Crystal  Symmetry  System  Theory  Remark  ⟨vF⟩ [10⁵ m/s]
InAgSeTe  No. 160  (0001) biaxial strain, ε = +2.4%  WC  doubtful  3.160